Calculated properties

We ran PBEsol+DMFT on RuCo3Ni3 in No. 160 and found that its electronic heat capacity coefficient γ is 93.87 mJ/(mol K²). When C5H6O6U in P21/c is calculated with r2SCAN+rVV10, the isochoric heat capacity (50 K) is 49 J/(mol K), the isochoric heat capacity (100 K) is 99 J/(mol K), the isochoric heat capacity (200 K) is 158 J/(mol K), the isochoric heat capacity (298 K) is 203 J/(mol K), the isochoric heat capacity (600 K) is 302 J/(mol K) and the isochoric heat capacity (1000 K) is 367 J/(mol K). When ScZr4In5 in No. 123 is calculated with r²SCAN, the energy above hull is 0.0 meV/atom, the cohesive energy is 4.34 eV/atom, the states at Fermi level is 0.58 per eV per atom, the unenhanced Sommerfeld coefficient is 13.6 mJ/(mol K²) and the density is 7.42 g/cm³. We ran r²SCAN on VFe2Rh5 in Pbam and found that its energy above hull is 90 meV/atom, its cohesive energy is 5.39 eV/atom, its states at Fermi level is 0.46 per eV per atom, its unenhanced Sommerfeld coefficient is 8.64 mJ/(mol K²) and its density is 10.34 g/cm³. We ran r²SCAN on Mn2CoGa in No. 44 and found that its vibrational entropy (50 K) is 6.8 J/(mol K), its vibrational entropy (100 K) is 31.6 J/(mol K), its vibrational entropy (200 K) is 81.6 J/(mol K), its vibrational entropy (298 K) is 117.2 J/(mol K), its vibrational entropy (600 K) is 184.0 J/(mol K) and its vibrational entropy (1000 K) is 234.4 J/(mol K). When Sc4RhPt2 in No. 166 is calculated with r²SCAN, the energy above hull is 0.0 meV/atom, the cohesive energy is 5.85 eV/atom, the states at Fermi level is 0.37 per eV per atom, the unenhanced Sommerfeld coefficient is 6.16 mJ/(mol K²), the density is 8.32 g/cm³ and the formation energy with spin-orbit coupling is -1.142 eV/atom. We ran PBEsol+DMFT at 600 K with a fixed double counting on HfNi4P2 in No. 136 and found that its magnetic ions' share of the states at the poorer edge of the gap by DMFT, taken as 0 if there is no gap or a wide band sets it is 0.00 % and its electronic heat capacity coefficient by DMFT is 18.41 mJ/(mol K²). When TaFeRh6 in No. 123 is calculated with r²SCAN, the energy above hull is 15 meV/atom, the cohesive energy is 6.03 eV/atom, the states at Fermi level is 0.62 per eV per atom, the unenhanced Sommerfeld coefficient is 11.76 mJ/(mol K²), the density is 12.68 g/cm³ and the formation energy with spin-orbit coupling is -0.369 eV/atom.